Computed values

HgAuUTe3 [Cmcm] by r2SCAN+rVV10 → Fermi-level DOS projected onto Hg 5d orbitals (per eV per Hg atom) 0.007, Fermi-level DOS projected onto Au 5d orbitals (per eV per Au atom) 0.090, Fermi-level DOS projected onto U 6d orbitals (per eV per U atom) 0.16, Fermi-level DOS projected onto U 5f orbitals (per eV per U atom) 0.60, Fermi-level DOS projected onto Te 5s orbitals (per eV per Te atom) 0.008, Fermi-level DOS projected onto Te 5p orbitals (per eV per Te atom) 0.20
Sc8IrCu2 [C2/m] by r²SCAN → Fermi-level DOS projected onto Sc 3d orbitals (per eV per Sc atom) 0.43, Fermi-level DOS projected onto Ir 5d orbitals (per eV per Ir atom) 0.11, Fermi-level DOS projected onto Cu 3d orbitals (per eV per Cu atom) 0.046
V6Rh5Pd [Pm] by r²SCAN → Fermi-level DOS projected onto V 3d orbitals (per eV per V atom) 0.73, Fermi-level DOS projected onto Rh 4d orbitals (per eV per Rh atom) 0.23, Fermi-level DOS projected onto Pd 4d orbitals (per eV per Pd atom) 0.19
HfTi4Ir5 [P4/mmm] by r²SCAN → Fermi-level DOS projected onto Hf 5d orbitals (per eV per Hf atom) 0.78, Fermi-level DOS projected onto Ti 3d orbitals (per eV per Ti atom) 1.04, Fermi-level DOS projected onto Ir 5d orbitals (per eV per Ir atom) 0.34
Ca5Rh2Sb [I4/mcm] by r²SCAN → Fermi-level DOS projected onto Ca 3d orbitals (per eV per Ca atom) 0.27, Fermi-level DOS projected onto Rh 4d orbitals (per eV per Rh atom) 0.24, Fermi-level DOS projected onto Sb 5s orbitals (per eV per Sb atom) 0.032, Fermi-level DOS projected onto Sb 5p orbitals (per eV per Sb atom) 0.25
WRhPt [I4mm] by r²SCAN → Fermi-level DOS projected onto W 5d orbitals (per eV per W atom) 0.80, Fermi-level DOS projected onto Rh 4d orbitals (per eV per Rh atom) 0.71, Fermi-level DOS projected onto Pt 5d orbitals (per eV per Pt atom) 0.40
CrB-type LaGa by r²SCAN → Fermi-level DOS projected onto La 5d orbitals (per eV per La atom) 0.83, Fermi-level DOS projected onto La 4f orbitals (per eV per La atom) 0.054, Fermi-level DOS projected onto Ga 4s orbitals (per eV per Ga atom) 0.018, Fermi-level DOS projected onto Ga 4p orbitals (per eV per Ga atom) 0.31
YSiB [P-6m2] by r²SCAN → Fermi-level DOS projected onto Y 4d orbitals (per eV per Y atom) 0.23, Fermi-level DOS projected onto Si 3p orbitals (per eV per Si atom) 0.076, Fermi-level DOS projected onto B 2p orbitals (per eV per B atom) 0.10
BaAu2Bi2 [I4/mmm] by r2SCAN+rVV10 → Fermi-level DOS projected onto Ba 5d orbitals (per eV per Ba atom) 0.37, Fermi-level DOS projected onto Au 5d orbitals (per eV per Au atom) 0.12, Fermi-level DOS projected onto Bi 6s orbitals (per eV per Bi atom) 0.047, Fermi-level DOS projected onto Bi 6p orbitals (per eV per Bi atom) 0.72
Y2Ga5 [C2/m] by r²SCAN → Fermi-level DOS projected onto Y 4d orbitals (per eV per Y atom) 0.48, Fermi-level DOS projected onto Ga 4s orbitals (per eV per Ga atom) 0.011, Fermi-level DOS projected onto Ga 4p orbitals (per eV per Ga atom) 0.13
Sr3Bi2O [Cmcm] by r2SCAN+rVV10 → Fermi-level DOS projected onto Sr 4d orbitals (per eV per Sr atom) 0.052, Fermi-level DOS projected onto Bi 6s orbitals (per eV per Bi atom) 0.014, Fermi-level DOS projected onto Bi 6p orbitals (per eV per Bi atom) 0.32, Fermi-level DOS projected onto O 2p orbitals (per eV per O atom) 0.005
Co3Si4 [Pnma] by r²SCAN → Fermi-level DOS projected onto Co 3d orbitals (per eV per Co atom) 0.19, Fermi-level DOS projected onto Si 3p orbitals (per eV per Si atom) 0.075
Ca2La6CoRu [Fm-3m] by r²SCAN → Fermi-level DOS projected onto Ca 3d orbitals (per eV per Ca atom) 0.41, Fermi-level DOS projected onto La 5d orbitals (per eV per La atom) 1.19, Fermi-level DOS projected onto La 4f orbitals (per eV per La atom) 0.11, Fermi-level DOS projected onto Co 3d orbitals (per eV per Co atom) 0.27, Fermi-level DOS projected onto Ru 4d orbitals (per eV per Ru atom) 0.18
MnInZrTe3 [Cmcm] by r2SCAN+rVV10 → Fermi-level DOS projected onto Mn 3d orbitals (per eV per Mn atom) 0.42, Fermi-level DOS projected onto In 5s orbitals (per eV per In atom) 0.028, Fermi-level DOS projected onto In 5p orbitals (per eV per In atom) 0.16, Fermi-level DOS projected onto Zr 4d orbitals (per eV per Zr atom) 1.33, Fermi-level DOS projected onto Te 5s orbitals (per eV per Te atom) 0.006, Fermi-level DOS projected onto Te 5p orbitals (per eV per Te atom) 0.084
ThSn2 [Cmcm] by r²SCAN → Fermi-level DOS projected onto Th 6d orbitals (per eV per Th atom) 0.36, Fermi-level DOS projected onto Th 5f orbitals (per eV per Th atom) 0.23, Fermi-level DOS projected onto Sn 5s orbitals (per eV per Sn atom) 0.029, Fermi-level DOS projected onto Sn 5p orbitals (per eV per Sn atom) 0.19
Ba3Bi4O12 [Im-3m] by r²SCAN → Fermi-level DOS projected onto Ba 5d orbitals (per eV per Ba atom) 0.002, Fermi-level DOS projected onto Bi 6s orbitals (per eV per Bi atom) 0.11, Fermi-level DOS projected onto Bi 6p orbitals (per eV per Bi atom) 0.031, Fermi-level DOS projected onto O 2p orbitals (per eV per O atom) 0.073